First-principles data

compound & space group & system & theory & remark & result & experiment \\
\hline
CaAl2O4 & P21/c & Li on Ca's site, site 4e at 0.47 0.24 0.15 & r²SCAN with HSE06 band edges & - & unpaired electrons (charge 0) 1; unpaired electrons (charge -1) 0.00 & - \\
hexagonal MoP & - & - & WC & - & density of states within about 0.2 eV of the Fermi level 0.407 states/eV per atom; mean Fermi velocity 6.022 10⁵ m/s & - \\
Ta2V2CN & P-3m1 & - & r2SCAN & - & volume 12 Å³ per atom & - \\
B-type Dy2O3 & - & C_O center, site 2a at 0 0 0 & r²SCAN with HSE06 band edges & - & emission width at 300 K (hole capture at charge -1) 0.57 eV & - \\
Ba3SiO & Imma & n-type conduction & r²SCAN with spin–orbit coupling & The undoped crystal's own electrons and holes change the coefficient by 10 μV/K or more up to 10¹⁸ per cm³ at 300 K, up to 10¹⁹ at 600 K and up to 10²⁰ at 900 K, and the second set's often at heavier doping and lower temperature too. Those values hang on the gap, and on giving electrons and holes the same relaxation time. r2SCAN usually makes a gap too narrow. HSE06 gives these bands a gap of 0.34 eV & highest power factor over relaxation time (with a coefficient of at least 100 microvolt per K, 300 K) 5.2 ×10¹⁰ W/(m K² s); highest power factor over relaxation time (with a coefficient of at least 100 microvolt per K, 900 K) 33 ×10¹⁰ W/(m K² s) & - \\
SrAg2O2 & I41/amd & (100) facet & r2SCAN & - & surface energy 0.6 J/m² & - \\
GaHfSbO6 & P42nm & - & HSE06 & - & theoretical band gap 4.3 eV & - \\
CdI2-type VI2 & - & (0001) facet, terminated by I over V & r²SCAN+U+rVV10 & - & cleavage energy 14.3 meV/Å²; tensile surface stress averaged over directions 0.0 N/m & - \\
PbCl4 & C2/c & at 3 GPa & HSE06+D3(BJ) & - & lowest optical phonon at the zone centre (negative if imaginary) 39.58 cm⁻¹ & - \\
MoO3 & P6/mmm & - & r²SCAN shifted to the HSE06 gap & - & theoretical onset above band gap 1.09 eV; onset of direct absorption at 10 per μm 2.04 eV; direct absorption at 589 nm 23 per μm; efficiency of an ideal solar cell 0.5 μm thick by direct absorption 9.1 % & - \\
La2YAg2 & P21/m & - & r2SCAN & - & volume 28 Å³ per atom & - \\
La5PdTe2 & Pbam & - & r²SCAN+rVV10 & - & net moment 0.0 μB per atom & - \\
AlSiTe & R-3m & - & HSE06 with spin–orbit coupling & - & undoped conductivity over relaxation time (a, 900 K) 0.0010 ×10¹⁸ per Ω m s; undoped conductivity over relaxation time (c, 900 K) 0.0023 ×10¹⁸ per Ω m s & - \\
MgAl2O4 & P3m1 & - & r2SCAN & - & mean electron mass 0.42 electron masses & - \\
BiInSe2 & C2/m & (20-1) facet & r²SCAN+rVV10 & perhaps lowered by a distortion & surface energy 0.4 J/m² & - \\
P-3m1 HfS2(0001) on P4/nmm SnO(001) & - & - & r²SCAN+rVV10 & - & work of separation 0.23 J/m²; shortest distance across 3.67 Å; interface dipole 0.91 eV & - \\
Cs2Cu3HgF12 & C2/m & - & r2SCAN & - & net moment 0.1 μB per atom & - \\
Y2ScRu2 & C2/c & - & PBEsol & - & density 6.71 g/cm³; states at Fermi level 0.61 per eV per atom & - \\
Sc4Ni3Ga & R-3m & - & r2SCAN & - & reflectance (450 nm) 43 %; reflectance (550 nm) 36 %; reflectance (633 nm) 37 %; reflectance (650 nm) 37 % & - \\
BaSrZn3 & Cmcm & (0121) facet, terminated by Ba over Zn (out of Sr2Zn6), Ba, Sr2Zn5 (out of Sr2Zn6) and Ba & r²SCAN+rVV10 & - & outer atoms move out from slab middle (Ba) -0.02 Å & - \\
PdScAlTe5 & R-3m & no spin & r²SCAN+rVV10 & - & volume 29 Å³ per atom & - \\
PbInSeI & R3m & - & HSE06 & - & theoretical band gap 0.8 eV & - \\
TlIO4 & I41/a & at 300 K & r2SCAN & - & lattice thermal conductivity within one 100 nm grain (a) 0.62 W/(m K); lattice thermal conductivity within one 100 nm grain (b) 0.62 W/(m K); lattice thermal conductivity within one 100 nm grain (c) 0.59 W/(m K) & - \\
BiSeBr & P21/m & - & rMGGAC & - & theoretical band gap 2.0 eV & BiSeBr (Pnma): optical gap = 1.54 eV (light polarised E perpendicular to c) \\